First-principles data

TlIO3 (R3m) was studied in DFT-PBEsol, where its cell volume (hexagonal axes) equals 262.5 Å³, its number of atoms in the cell equals 15 and its volume per atom equals 17.50 Å³. Within DFT-r2SCAN, Rh16W7O42(SO6) (Fmmm) is found to have a unit-cell volume of 3061 Å³, a number of atoms in the cell of 288 and a volume per atom of 10.63 Å³. Zn3Rh2IrZr3 (P-62m) was studied in DFT-r2SCAN, where its unit cell volume equals 151.0 Å³, its number of formula units Z equals 1 and its volume per atom equals 16.78 Å³. Within r2SCAN+rVV10, C11H15Cl2N2O3Re (P21) is found to have a volume of the conventional unit cell (Z = 2) of 703.1 Å³. Re2V (Fd-3m) was studied in MACE-MPA-0 (machine-learned potential), where its unit cell volume (24 atoms) equals 382.8 Å³ and its volume per atom equals 15.95 Å³. Al3Co (P-3m1) was studied in DFT-r2SCAN, where its unit cell volume equals 55.86 Å³, its number of atoms in the cell equals 4 and its volume per atom equals 13.96 Å³. Li2Te (P63/mmc) was studied in SG4, where its unit cell volume (Z = 2) equals 133.9 Å³. NaHS (P21/m) was studied in BEEF-vdW, where its volume of the conventional unit cell equals 105.7 Å³, its number of formula units Z equals 2 and its volume per atom equals 17.62 Å³.